Simulation summary

crystal & symmetry & functional & volume of the unit cell (26 atoms) [Å³] & volume per atom [Å³] \\
\hline
monoclinic cesium chromium oxide Cs6Cr2O5 & Cm, no. 8 & PBE & 706.0 & 27.15 \\